ordered K0.5Na0.5NbS3 (Pmm2) by DFT (PBEsol) => unit-cell volume (10 atoms) 225.7 Å³
ScY2LuO6 (P3m1) by r2SCAN meta-GGA => unit-cell volume (Z = 1) 127.0 Å³
Al2In2NAsSb2 (Fmm2) by DFT (PBEsol) => unit-cell volume 772.9 Å³, number of atoms in the cell 32, volume per atom 24.15 Å³
Sc3RhGa2 (P4/mmm) by DFT (PBEsol) => unit-cell volume (Z = 1) 105.0 Å³
Hf2RuPb2 (I4/mmm) by r2SCAN meta-GGA => unit-cell volume 232.5 Å³, number of formula units Z 2
Sc2Nb3Si4 (P21/c) by r2SCAN meta-GGA => unit-cell volume (18 atoms) 302.2 Å³, volume per atom 16.79 Å³
ordered Ta1.25Nb0.75Se (I4mm) by rVV10 => unit-cell volume 473.6 Å³, number of atoms in the cell 24, volume per atom 19.73 Å³
Ta3WC3 (R3m) by MACE-MPA-0 (machine-learned potential) => unit-cell volume (hexagonal axes, 21 atoms) 253.0 Å³
hcp zinc by DFT (PBE) => unit-cell volume (2 atoms) 29.70 Å³
PdBrCl3 (P1) by r2SCAN+rVV10 => unit-cell volume 249.3 Å³, number of formula units Z 2
NiB (nickel monoboride) (Cmcm) by r2SCAN+rVV10+SOC => unit-cell volume (8 atoms) 62.81 Å³
monoclinic AlNbO4 (C2/m) by LAK => unit-cell volume 285.8 Å³, number of atoms in the cell 24
Ba2LaGaSe5 (P-1) by r2SCAN+rVV10 => unit-cell volume 547.7 Å³, number of atoms in the cell 18, volume per atom 30.43 Å³
LiLuS2 (P-3m1) by DFT (PBEsol) => unit-cell volume (4 atoms) 75.91 Å³
LiAlH (P4/mmm) by r2SCAN+rVV10 => unit-cell volume 101.6 Å³, number of atoms in the cell 9, volume per atom 11.29 Å³
Zn8S3Se5 (R3m) by SevenNet-l3i5 (machine-learned potential) => unit-cell volume (hexagonal axes) 1073 Å³, number of atoms in the cell 48, volume per atom 22.35 Å³
TaRuIrAl (Pmmm) by PET-OMat-S (machine-learned potential) => unit-cell volume (Z = 1) 60.35 Å³
KLaHf2O6 (P4/mmm) by DFT (PBE) => unit-cell volume 141.5 Å³, number of atoms in the cell 10
SrZnSi (P63/mmc) by r2SCAN meta-GGA => unit-cell volume 143.0 Å³, number of formula units Z 2
Cu2Si9P5 (Pmm2) by r2SCAN meta-GGA => unit-cell volume 298.6 Å³, number of formula units Z 1, volume per atom 18.66 Å³
CsMg4Bi3 (P4/mmm) by rSCAN => unit-cell volume (Z = 1) 273.5 Å³
MnFe(BO3)(CO3) (P2/c) by r2SCAN meta-GGA => unit-cell volume 188.8 Å³, number of formula units Z 2
AgTl3P2Se2 (P-4m2) by PET-OMAD-S (machine-learned potential) => unit-cell volume (Z = 1) 222.1 Å³, volume per atom 27.77 Å³
Mn2Fe3Co4 (I4/mmm) by r2SCAN meta-GGA => unit-cell volume 212.4 Å³, number of formula units Z 2, volume per atom 11.80 Å³
LiDyS2 (R-3m) by r2SCAN meta-GGA => unit-cell volume (hexagonal axes, 12 atoms) 244.1 Å³
K2HgTe2 (Ibam) by r2SCAN+rVV10 => unit-cell volume 751.8 Å³, number of atoms in the cell 20
TaSe (R-3m) by r2SCAN meta-GGA => unit-cell volume (hexagonal axes, Z = 6) 262.8 Å³
Hf2CO (R-3m) by DFT-LDA => unit-cell volume (hexagonal axes) 140.0 Å³, number of atoms in the cell 12
LiCaGaAs2 (P3m1) by DFT (PBEsol) => unit-cell volume 104.0 Å³, number of atoms in the cell 5, volume per atom 20.80 Å³
Mo3WO12 (P1) by r2SCAN meta-GGA => unit-cell volume 211.5 Å³, number of formula units Z 1
LaRuIr2Si2 (Cmmm) by r2SCAN meta-GGA => unit-cell volume 200.6 Å³, number of formula units Z 2, volume per atom 16.72 Å³
HgZn3Se2Te2 (R3m) by DFT (PBEsol) => unit-cell volume (hexagonal axes) 639.3 Å³, number of formula units Z 3